crystal & symmetry & method & result \\
\hline
ordered Mg$_{0.2}$Hg$_{0.4}$Zn$_{0.4}$Te & Imm2 & DFT-PBEsol & conventional cell volume (20 atoms) 632.1 Å³ \\
ZnMg$_2$As$_2$ & P3m1 & r2SCAN+rVV10 & unit cell volume 99.10 Å³; number of formula units Z 1; volume per atom 19.82 Å³ \\
Ru$_2$TaTiSi$_4$ & P4mm & DFT-PBEsol & cell volume V 115.1 Å³; number of atoms in the cell 8; volume per atom 14.39 Å³ \\
W & - & DFT-PBEsol & conventional cell volume (2 atoms) 31.40 Å³ \\
TiRhCoZn & F-43m & DFT-HSE06 & cell volume 206.2 Å³; number of atoms in the cell 16 \\
Hf$_3$RuCoSi$_4$ & Cm & DFT-r2SCAN & unit cell volume 278.1 Å³; number of atoms in the cell 18 \\
Bi4Ti3O12 & R-3 & DFT-r2SCAN & unit cell volume (hexagonal axes, 57 atoms) 688.0 Å³; volume per atom 12.07 Å³ \\
CaHF$_{13}$As$_2$ & P2$_1$/c & DFT-r2SCAN & unit cell volume 924.1 Å³; number of atoms in the cell 68 \\
AuLaSrSe$_3$ & Cmcm & r2SCAN+rVV10 & unit-cell volume (24 atoms) 643.4 Å³ \\
HfTi3O8 & P-4m2 & MACE-MPA-0 (machine-learned potential) & unit cell volume 148.7 Å³; number of formula units Z 1 \\
Y2Fe2CSi2 & C2/m & DFT-HSE06 & unit cell volume 210.6 Å³; number of atoms in the cell 14 \\
ordered MnP$_{0.25}$As$_{0.75}$ & Pm & DFT-PBEsol & unit cell volume 104.2 Å³; number of atoms in the cell 8 \\